DFT results

With HSE06, as a correction to r2SCAN+rVV10, we obtain for the (100) In2GeSe4 surface [C2/m] a surface ionization energy (HSE06) of 4.93 eV and a surface hybrid-functional (HSE06) electron affinity at the most stable facet of 4.42 eV.
With HSE06, as a correction to r2SCAN+rVV10, we obtain for the (11-1) surface of V5S8 [C2/m] a surface ionization energy (HSE06) of 6.17 eV and a surface hybrid-functional (HSE06) electron affinity at the most stable facet of 5.20 eV.